Calculated properties

Calculations on Cd(In)–O(P) in zincblende InP with HSE06 hybrid DFT yield a pair binding energy (EF at the VBM, positive means attraction) of 0.80 eV, a pair binding energy (EF at midgap, positive means attraction) of 0.80 eV, a pair binding energy (EF at the CBM, positive means attraction) of 0.59 eV and a pair binding energy (neutral pair from neutral constituents, positive means attraction) of 1.95 eV.